formula, space group, theory, result
C8H11NO7, "P-1, no. 2", r²SCAN+rVV10 and r²SCAN, dimensionless Fröhlich coupling strength for electrons 6.03; dimensionless Fröhlich hole–phonon coupling constant 7.07; mean longitudinal optical phonon energy 64 meV
As4Ga4SZn, "R3m, no. 160", r2SCAN, dimensionless Fröhlich coupling strength for electrons 0.108; electron polaron binding energy 3.8 meV; m*_pol (electron) 0.076 m0; dimensionless Fröhlich hole–phonon coupling constant 0.280; hole polaron stabilization energy 10 meV